First-principles data

YCu2InO4 (P-3m1)
functional: DFT (r2SCAN)
elastic constant (C11): 185 GPa
elastic constant (C12): 75.4 GPa
elastic constant (C13): 100 GPa
elastic constant (C33): 312 GPa
elastic constant (C44): 15.5 GPa
elastic constant (C14): -1.8 GPa